First-principles data

Crystal  Symmetry  Functional  Result
ZnSr4O5  I4/mmm, tetragonal  MACE-MPA-0 (machine-learned potential)  cell volume V 327.5 Å³; number of formula units Z 2
ZrLa4N5  I4, tetragonal  r2SCAN  unit cell volume (Z = 2) 344.8 Å³
Nd3As2Se  Immm, orthorhombic  r2SCAN  unit cell volume (12 atoms) 326.6 Å³; volume per atom 27.22 Å³
GaCd2LiTe4  I-4, tetragonal  LDA  volume of the conventional unit cell 489.9 Å³; number of formula units Z 2